{"compound": "Au1 Mg2 Pt1 Sc2 Zn2", "space_group": "P-4m2, #115", "method": "r2SCAN", "⟨q_Bader⟩(Sc) [e]": 1.56, "⟨q_Bader⟩(Mg) [e]": 1.58, "⟨q_Bader⟩(Pt) [e]": -2.46, "⟨q_Bader⟩(Au) [e]": -2.15, "⟨q_Bader⟩(Zn) [e]": -0.84}
{"compound": "B2 K3 O12 Ta3", "space_group": "P-62m, #189", "method": "r2SCAN", "⟨q_Bader⟩(K) [e]": 0.87, "⟨q_Bader⟩(Ta) [e]": 3.09, "⟨q_Bader⟩(B) [e]": 2.42, "⟨q_Bader⟩(O) [e]": -1.39}
{"compound": "Ni3 Zn2 Zr1", "space_group": "P-3m1, #164", "method": "r2SCAN", "⟨q_Bader⟩(Zr) [e]": 1.55, "⟨q_Bader⟩(Ni) [e]": -0.57, "⟨q_Bader⟩(Zn) [e]": 0.08}
{"compound": "La1 O12 Sr3 V3", "space_group": "Cm, #8", "method": "r2SCAN", "⟨q_Bader⟩(Sr) [e]": 1.66, "⟨q_Bader⟩(La) [e]": 2.26, "⟨q_Bader⟩(V) [e]": 2.23, "⟨q_Bader⟩(O) [e]": -1.16}
{"compound": "Y4O", "space_group": "Pm-3m", "method": "r2SCAN", "⟨q_Bader⟩(Y) [e]": 0.40, "⟨q_Bader⟩(O) [e]": -1.60}
{"compound": "C2 Cu1 Nb4 S4", "space_group": "P3m1, #156", "method": "r²SCAN+rVV10", "⟨q_Bader⟩(Cu) [e]": 0.56, "⟨q_Bader⟩(Nb) [e]": 1.75, "⟨q_Bader⟩(C) [e]": -1.90, "⟨q_Bader⟩(S) [e]": -0.94}
{"compound": "Ni1 Rh1 Ti4", "space_group": "P4/mmm, #123", "method": "r2SCAN", "⟨q_Bader⟩(Ni) [e]": -1.43, "⟨q_Bader⟩(Rh) [e]": -1.60}
{"compound": "V5WMo2", "space_group": "Pbam", "method": "r2SCAN", "⟨q_Bader⟩(V) [e]": 0.53, "⟨q_Bader⟩(W) [e]": -1.11, "⟨q_Bader⟩(Mo) [e]": -0.76}
{"compound": "Ba2In2Sn3", "space_group": "C2/m", "method": "r2SCAN", "⟨q_Bader⟩(Ba) [e]": 1.19, "⟨q_Bader⟩(In) [e]": -0.28, "⟨q_Bader⟩(Sn) [e]": -0.61}
{"compound": "Co2 La1 Zn3", "space_group": "Pmma, #51", "method": "r2SCAN", "⟨q_Bader⟩(La) [e]": 1.37, "⟨q_Bader⟩(Co) [e]": -0.33, "⟨q_Bader⟩(Zn) [e]": -0.24}
{"compound": "Sc2RhPdGa4", "space_group": "Amm2", "method": "r2SCAN", "⟨q_Bader⟩(Sc) [e]": 1.60, "⟨q_Bader⟩(Rh) [e]": -1.34, "⟨q_Bader⟩(Pd) [e]": -1.25, "⟨q_Bader⟩(Ga) [e]": -0.15}
{"compound": "Rb5AuOBr2", "space_group": "Cmcm", "method": "r²SCAN+rVV10", "⟨q_Bader⟩(Rb) [e]": 0.79, "⟨q_Bader⟩(Au) [e]": -0.79, "⟨q_Bader⟩(O) [e]": -1.49, "⟨q_Bader⟩(Br) [e]": -0.84}
{"compound": "C22H18", "space_group": "P-1, #2", "method": "r²SCAN+rVV10", "⟨q_Bader⟩(C) [e]": -0.04, "⟨q_Bader⟩(H) [e]": 0.05}
{"compound": "Ca1 Co8 P8 Y3", "space_group": "P4/mmm, #123", "method": "r2SCAN", "⟨q_Bader⟩(Ca) [e]": 1.37, "⟨q_Bader⟩(Y) [e]": 1.73, "⟨q_Bader⟩(Co) [e]": 0.00, "⟨q_Bader⟩(P) [e]": -0.82}
{"compound": "Al1 Pd1 Zn1 Zr1", "space_group": "F-43m, #216", "method": "r2SCAN", "⟨q_Bader⟩(Zr) [e]": 1.51, "⟨q_Bader⟩(Pd) [e]": -1.74, "⟨q_Bader⟩(Zn) [e]": -0.69, "⟨q_Bader⟩(Al) [e]": 0.92}
{"compound": "Ca3 Ga2 Pt4", "space_group": "C2/m, #12", "method": "r2SCAN", "⟨q_Bader⟩(Ca) [e]": 1.42, "⟨q_Bader⟩(Pt) [e]": -1.24, "⟨q_Bader⟩(Ga) [e]": 0.34}
{"compound": "SrLaAg2", "space_group": "Fm-3m", "method": "r2SCAN", "⟨q_Bader⟩(Sr) [e]": 1.28, "⟨q_Bader⟩(La) [e]": 1.30, "⟨q_Bader⟩(Ag) [e]": -1.29}
{"compound": "Ge1 In3 Sr2 Zn4", "space_group": "P-4m2, #115", "method": "r2SCAN", "⟨q_Bader⟩(Sr) [e]": 1.38, "⟨q_Bader⟩(Zn) [e]": -0.26, "⟨q_Bader⟩(In) [e]": -0.36, "⟨q_Bader⟩(Ge) [e]": -0.65}
{"compound": "In1 Ni5 Pt6", "space_group": "P2/m, #10", "method": "r2SCAN", "⟨q_Bader⟩(Ni) [e]": 0.42, "⟨q_Bader⟩(Pt) [e]": -0.52, "⟨q_Bader⟩(In) [e]": 0.99}
{"compound": "CrCoRuSi", "space_group": "F-43m", "method": "r2SCAN", "⟨q_Bader⟩(Cr) [e]": 0.87, "⟨q_Bader⟩(Co) [e]": -0.17, "⟨q_Bader⟩(Ru) [e]": -0.98, "⟨q_Bader⟩(Si) [e]": 0.28}
{"compound": "Al1 Cu1 Pd2", "space_group": "P4/mmm, #123", "method": "r2SCAN", "⟨q_Bader⟩(Pd) [e]": -0.95, "⟨q_Bader⟩(Cu) [e]": 0.09, "⟨q_Bader⟩(Al) [e]": 1.82}
{"compound": "CaCuAl4", "space_group": "Cmcm", "method": "r2SCAN", "⟨q_Bader⟩(Ca) [e]": 1.28, "⟨q_Bader⟩(Cu) [e]": -2.89, "⟨q_Bader⟩(Al) [e]": 0.40}
{"compound": "cerous formate", "space_group": "R3m, #160", "method": "r²SCAN+U", "⟨q_Bader⟩(Ce) [e]": 2.33, "⟨q_Bader⟩(H) [e]": 0.12, "⟨q_Bader⟩(C) [e]": 1.68, "⟨q_Bader⟩(O) [e]": -1.29}
{"compound": "Ba1 Cs1 P3", "space_group": "C2/m, #12", "method": "r²SCAN+rVV10", "⟨q_Bader⟩(Cs) [e]": 0.74, "⟨q_Bader⟩(Ba) [e]": 1.33, "⟨q_Bader⟩(P) [e]": -0.69}